Simulation summary

## Ag3Au2In [C2/c, No. 15]
r2SCAN meta-GGA results
mean interband ε2 from 800 to 2500 nm: 41

## HoZrSb [I4/mmm]
r2SCAN+rVV10 results
mean interband ε2 from 800 to 2500 nm: 25

## Hf2Ni2Ir4B [I4/mmm, No. 139]
r2SCAN meta-GGA results
mean interband ε2 from 800 to 2500 nm: 27

## Ni6Cu5Ge [Immm, No. 71]
r2SCAN meta-GGA results
mean interband ε2 from 800 to 2500 nm: 35

## TaPd6Au [P4/mmm, No. 123]
r2SCAN meta-GGA results
mean interband ε2 from 800 to 2500 nm: 22

## La2RuRhB2N2 [P-4m2, No. 115]
r2SCAN meta-GGA results
mean interband ε2 from 800 to 2500 nm: 16

## TiPd2 [Immm, No. 71]
r2SCAN meta-GGA results
mean interband ε2 from 800 to 2500 nm: 22

## Mg2ZnBi2 [Ibam, No. 72]
r2SCAN+rVV10 results
mean interband ε2 from 800 to 2500 nm: 12